First-principles data

Within r²SCAN+rVV10, Cs2PdF4 (P4/mmm) is found to have a cell volume (7 atoms) of 165.8 Å³ and a volume per atom of 23.68 Å³.
IrTmGe2 (No. 71) was studied in DFT (r2SCAN), where its cell volume equals 592.6 Å³ and its number of formula units Z equals 8.